Calculated properties

| compound | space group | method | remark | total spin moment [μB/formula unit] |
|---|---|---|---|---|
| MgTeO$_{4}$ | P2$_{1}$/c | r2SCANh | - | 0.00 |
| Cu$_{3}$Ga$_{3}$Te$_{4}$Se$_{2}$ | C2 | r2SCAN+rVV10 | - | 0.00 |
| HfVO$_{4}$ | P2$_{1}$/c | WC | - | 1.00 |
| MgMn$_{2}$B$_{2}$ | I4/mmm | HSE06 | doubtful: it relaxed to a cell whose proportions differ from the given one's by over 8%; another spin order may be lower | 7.41 |
| CuGeSbTe | P$\bar{4}$2$_{1}$m | r2SCAN+rVV10 | - | 0.00 |
| CsCoNb2O7 | Pmc21 | PBE+U | - | 0.00 |
| Mn$_{4}$CdGaC$_{2}$ | P$\bar{6}$m2 | SCAN | another spin order may be lower | 10.17 |
| Ca$_{2}$PtPb | P4/mmm | r2SCAN | - | 0.00 |
| Hf$_{4}$CrN$_{5}$ | I4/m | LAK | another spin order may be lower | 3.01 |
| RbBiHf$_{2}$O$_{6}$ | Cm | HSEsol | - | 0.00 |
| triclinic C8H22CeCl3O3 | P-1 | r2SCAN+rVV10 | - | 1.00 |
| Nd$_{5}$B$_{4}$C$_{4}$Se$_{2}$S$_{3}$ | Cmce | r2SCAN+rVV10 | 4f moments left out | 0.00 |
| Mn$_{2}$CoSi$_{3}$ | P2$_{1}$2$_{1}$2$_{1}$ | r2SCAN | - | 4.11 |
| Sr4GdGa9 | R-3m | PBE+U | another spin order may be lower | 7.77 |
| BiGa$_{2}$O$_{5}$ | P4/nmm | r2SCAN+rVV10 | the magnetic order is undecided | 1.00 |
| Y$_{3}$Pt$_{4}$ | R$\bar{3}$ | r2SCAN | - | 0.00 |